First-principles data

With DFT-HSE06, we obtain for TbDyI<sub>6</sub> (space group C2, No. 5) (remark: 4f levels left out) a calculated direct band gap of 3.51 eV, a calculated energy gap including spin-orbit interaction of 3.18 eV and a calculated SOC-corrected minimum direct gap of 3.37 eV.

Calculations on Mg<sub>6</sub>Ir<sub>2</sub>Cu (space group P-3m1, No. 164) with DFT-PBEsol yield a density of states within about 0.2 eV of the Fermi energy of 0.422 states/eV per atom, a G<sub>VRH</sub> of 29.43 GPa, a modulus of elasticity (Hill average) of 79.36 GPa, a single-crystal elastic constant C11 of 164.1 GPa, a single-crystal elastic constant C12 of 67.45 GPa and a single-crystal elastic constant C13 of 38.98 GPa.